{"formula": "Al5GaZr2", "sg": "Pbam, orthorhombic", "xc": "r²SCAN", "free-carrier plasma energy without interband screening [eV]": 6.34, "unscreened plasma energy (minimum over polarisation directions) [eV]": 6.10, "energy of the lowest-lying plasmon [eV]": 16.18, "−Re(ε)/Im(ε) at a wavelength of 633 nm": 0.04, "solar-weighted absorptance of an optically thick sample [%]": 37, "T_vis of a 10 nm film [%]": 32}
{"formula": "AuPtSc2", "sg": "Amm2, orthorhombic", "xc": "r²SCAN", "free-carrier plasma energy without interband screening [eV]": 4.12, "unscreened plasma energy (minimum over polarisation directions) [eV]": 3.45, "energy of the lowest-lying plasmon [eV]": 11.72, "−Re(ε)/Im(ε) at a wavelength of 633 nm": 0.25, "solar-weighted absorptance of an optically thick sample [%]": 41, "T_vis of a 10 nm film [%]": 35}